First-principles data

Formula; Space group; Theory; Result
Ba3CaBi2O9; Immm; r2SCAN meta-GGA; "pressure coefficient of the band gap dE_g/dP 46.7 meV/GPa; computed bandgap volume deformation potential αV -5.13 eV; computed change in the smallest direct energy gap per unit volumetric strain -5.13 eV; bulk modulus (K) 110 GPa"
CaYAuTe2Se; Cmcm; r2SCAN+rVV10; "pressure coefficient of the band gap dE_g/dP -29.9 meV/GPa; computed bandgap volume deformation potential αV 1.56 eV; computed change in the smallest direct energy gap per unit volumetric strain 1.56 eV; bulk modulus (K) 52.2 GPa"
Ruddlesden–Popper BaLa2In2O7; -; r2SCAN meta-GGA; "pressure coefficient of the band gap dE_g/dP 52.1 meV/GPa; computed bandgap volume deformation potential αV -7.05 eV; computed change in the smallest direct energy gap per unit volumetric strain -7.05 eV; bulk modulus (K) 135 GPa"
WP2O7; P21; r2SCAN+U; "pressure coefficient of the band gap dE_g/dP 0.4 meV/GPa; computed bandgap volume deformation potential αV -0.02 eV; computed change in the smallest direct energy gap per unit volumetric strain -0.98 eV; logarithmic volume derivative of the magnetic moment 0.05; bulk modulus (K) 57.7 GPa"